monoclinic Rb<sub>2</sub>CaThO<sub>4</sub> (space group P2/m, No. 10) | DFT (PBEsol) | unit cell volume (8 atoms) 144.4 Å³
tetragonal Ca<sub>5</sub>InAl<sub>2</sub> (space group I4/mcm, No. 140) | DFT (r2SCAN) | unit cell volume (Z = 4) 1015 Å³
tetragonal Pt<sub>8</sub>Ga (space group I4/mmm, No. 139) | PET-OMat-S (machine-learned potential) | unit cell volume 278.3 Å³ | number of atoms in the cell 18
orthorhombic KSr<sub>2</sub>Nb<sub>3</sub>O<sub>10</sub> (space group Amm2, No. 38) | DFT (r2SCAN) | unit cell volume (32 atoms) 467.8 Å³
Cs2SiAs2 (space group Ibam) | PET-OMAD-S+D3(BJ) (machine-learned potential) | unit cell volume (20 atoms) 643.0 Å³
tetragonal Ca<sub>2</sub>IrGaN (space group P4/mmm, No. 123) | vdW-DF3-opt1 | unit cell volume (Z = 1) 92.64 Å³
tetragonal VMnGa (space group I4mm, No. 107) | PET-OMat-S (machine-learned potential) | unit cell volume 77.28 Å³ | number of formula units Z 2
wurtzite cadmium(II) telluride (space group P6<sub>3</sub>mc, No. 186) | DFT (r2SCAN) | unit cell volume 141.1 Å³ | number of atoms in the cell 4
Cu3Au-type Pt<sub>3</sub>In | PET-OMAD-S (machine-learned potential) | unit cell volume 63.59 Å³ | number of formula units Z 1
tetragonal TaTiN (space group P4/nmm, No. 129) | r2SCAN-L | unit cell volume 76.16 Å³ | number of atoms in the cell 6
ZrHfSe4 (space group P4/mmm) | DFT (PBE) | unit cell volume 142.3 Å³ | number of formula units Z 1
KHgAu5S4 (space group P2/m) | DFT (r2SCAN) | unit cell volume (11 atoms) 337.3 Å³